Simulation summary

At the r²SCAN+U level, K2O6PuY (Fm-3m, No. 225) shows a unit cell volume (Z = 4) of 611.2 Å³. According to r2SCAN, BaO2 (C2/c, No. 15) has a cell volume of 199.0 Å³ and a number of atoms in the cell of 12. At the r2SCAN level, CMgPd (P-3, No. 147) shows a unit-cell volume of 975.6 Å³, a number of formula units Z of 24 and a volume per atom of 13.55 Å³. At the r2SCAN level, Rh3Y5 (P63/mcm, No. 193) shows a volume of the conventional unit cell of 372.5 Å³, a number of atoms in the cell of 16 and a volume per atom of 23.28 Å³. According to r2SCAN, FHKO3P (P21, No. 4) has a volume of the unit cell (56 atoms) of 775.0 Å³. According to r²SCAN+U, Fe4O32P8SnZn7 (P1, No. 1) has a conventional cell volume (52 atoms) of 642.2 Å³. At the LDA level, InGaN2 (P-4m2) shows a cell volume V (4 atoms) of 51.95 Å³ and a volume per atom of 12.99 Å³. At the PBEsol level, Co2NiSi6 (P-3m1, No. 164) shows a unit-cell volume (Z = 1) of 113.3 Å³. At the r2SCAN level, AuGe3V12 (Pmmm, No. 47) shows a volume of the conventional unit cell of 219.0 Å³ and a number of atoms in the cell of 16. At the LDA level, CdSnSrZn2 (Imm2, No. 44) shows a conventional cell volume (10 atoms) of 220.7 Å³ and a volume per atom of 22.07 Å³. According to EAM (force field), Ag3Au2 (R-3m, No. 166) has a cell volume (hexagonal axes, Z = 3) of 252.5 Å³ and a volume per atom of 16.83 Å³. According to PBEsol+D3, Ag2BaGeS2Te2 (C2, No. 5) has a unit-cell volume of 402.3 Å³ and a number of formula units Z of 2.